Computed values

compound & space group & theory & result & experiment \\
\hline
C$_8$H$_{16}$Mn$_3$N$_6$O$_{16}$ & P$\bar{1}$, no. 2 & r2SCAN+U+rVV10 & shear modulus 12.4 GPa; Young's modulus 33.2 GPa; Poisson ratio 0.33; density 2.16 g/cm³; hydrostatic bulk modulus 25.3 GPa; universal anisotropy index 6.8 & - \\
Ni$_2$SrGe & Pmmn, no. 59 & DFT-r2SCAN & shear modulus 31 GPa; Young's modulus 81 GPa & - \\
V$_3$AsN & Cmcm, no. 63 & DFT-PBEsol & shear modulus 82 GPa; Young's modulus 218 GPa & - \\
Nb2FeB2 & P4/mbm & DFT-r2SCAN & shear modulus 168 GPa; Young's modulus 411 GPa & - \\
MgCuYTe$_3$ & P2$_1$/m, no. 11 & r2SCAN+rVV10 & shear modulus 23.0 GPa; Young's modulus 59.1 GPa; Poisson ratio 0.29; density 5.85 g/cm³; hydrostatic bulk modulus 44.2 GPa; universal anisotropy index 1.5 & - \\
Ta$_2$InBiO$_8$ & P$\bar{1}$, no. 2 & DFT-r2SCAN & shear modulus 69.4 GPa; Young's modulus 180 GPa; Poisson ratio 0.30; density 8.83 g/cm³; hydrostatic bulk modulus 146 GPa; universal anisotropy index 0.28 & - \\
C$_7$H$_{11}$KO$_9$S & P$\bar{1}$, no. 2 & r2SCAN+rVV10 & shear modulus 7.9 GPa; Young's modulus 21.1 GPa; Poisson ratio 0.33; density 1.85 g/cm³; hydrostatic bulk modulus 18.6 GPa; universal anisotropy index 1.3 & - \\
PtPd$_2$ & P$\bar{3}$m1, no. 164 & DFT-r2SCAN & shear modulus 59.3 GPa; Young's modulus 163 GPa; Poisson ratio 0.37; density 15 g/cm³; universal anisotropy index 1.0 & - \\
Ra5ScO6 & C2/m & DFT-r2SCAN & shear modulus 36 GPa; Young's modulus 91 GPa & - \\
ScTaC & R-3m & DFT-r2SCAN & shear modulus 55 GPa; Young's modulus 145 GPa & - \\
NiLaCaO$_4$ & I4mm, no. 107 & r2SCAN+U & shear modulus 80.1 GPa; Young's modulus 205 GPa; Poisson ratio 0.28; density 5.78 g/cm³; hydrostatic bulk modulus 155 GPa; universal anisotropy index 0.16 & - \\
Ti4C2ON & R-3m & DFT-r2SCAN & shear modulus 170 GPa; Young's modulus 419 GPa; Poisson ratio 0.23; density 5.15 g/cm³; hydrostatic bulk modulus 257 GPa; universal anisotropy index 0.02 & - \\
Au$_2$Ca$_3$Sr$_2$ & C2/m, no. 12 & DFT-r2SCAN & shear modulus 9.4 GPa; Young's modulus 25.0 GPa; Poisson ratio 0.33; density 4.71 g/cm³; hydrostatic bulk modulus 23.1 GPa; universal anisotropy index 1.4 & - \\
LaRh2Al2 & I4/mmm & DFT-r2SCAN & shear modulus 40.2 GPa; Young's modulus 108 GPa; Poisson ratio 0.34; density 6.99 g/cm³; hydrostatic bulk modulus 116 GPa; universal anisotropy index 0.14 & - \\
Ta$_3$GdO$_9$ & Pnma, no. 62 & DFT-r2SCAN & shear modulus 109 GPa; Young's modulus 272 GPa; Poisson ratio 0.25; density 9.14 g/cm³; hydrostatic bulk modulus 183 GPa; universal anisotropy index 0.37 & - \\
Y$_2$Na$_2$B$_2$TeO$_{10}$ & P2$_1$/c, no. 14 & DFT-r2SCAN & shear modulus 47.4 GPa; Young's modulus 124 GPa; Poisson ratio 0.31; density 4.32 g/cm³; hydrostatic bulk modulus 105 GPa; universal anisotropy index 0.64 & density 4.339 g/cm³ (calculated from X-ray cell, X-ray diffraction) \\